SG4 predicts that tetragonal TcRbCs2O4 (space group I-42m) (remark: doubtful: the cell and its end members may not have kept one structure) has an excess enthalpy over a mechanical mixture of I-42m Cs3TcO4 and I-42m Rb3TcO4 of 10.85 meV per atom.